We ran r2SCAN+rVV10 on CaAg2Te2 (P-3m1) and found that its volume is 27.0 Å³/atom.
We ran r²SCAN on CaCoN (P4/mmm, tetragonal) and found that its volume is 15.0 Å³/atom.
When the (010) surface of SnNb5Se8 (C2/m) (ending in SnNb5Se8 over SnNb5Se8) is calculated with r²SCAN, the outer atoms move out from slab middle (Sn) is -0.53 Å.
When BaMgCu (P4/nmm) is calculated with HSE12s, the density of states within about 0.4 eV of the Fermi level is 0.687 states/eV per atom.